Li11Cr3Ti4O18 [C2/m] by r2SCAN+U → theoretical VBM–CBM gap 2.14 eV
AgInTeS [Cc] by r2SCAN with spin–orbit coupling (remark: The undoped crystal's own electrons and holes change the coefficient by 10 μV/K or more up to 10¹⁹ per cm³ at 900 K, and the second set's often at heavier doping and lower temperature too. Those values, of which some even have their sign reversed, hang on the gap, and on giving electrons and holes the same relaxation time. r2SCAN usually makes a gap too narrow. HSE06 gives these bands a gap of 1.09 eV) → Seebeck coefficient S of the undoped material at 600 K -409 μV K⁻¹, Seebeck coefficient S of the undoped material at 900 K -290 μV K⁻¹